| Compound | Symmetry | Case | Functional | HSE06 ratio of the top to the bottom of the first phonon gap (1 if gapless) | E_ZPE from HSE06 phonons [meV per atom] | Vibrational entropy at 298 K (HSE06) [J/(mol K)] | Heat capacity at 298 K in the harmonic approximation (HSE06) [J/(mol K)] | Average vibrational frequency of Ga (HSE06) [cm^-1] | Average force constant of gallium (HSE06) [N/m] |
|---|---|---|---|---|---|---|---|---|---|
| GaSbO4 | P2_1/c | element: Ga | harmonic phonons in HSE06 (as a correction to r²SCAN's) | 1 | 76.4 | 96.6 | 106.8 | 224 | 253.5 |